First-principles data

Y2Fe2Si2C [C2/m], (20-1) surface, ending in Si over Fe | r2SCAN | surface relaxation Δz of the outer Si atoms (relative to the slab center, outward positive): 0.02 angstrom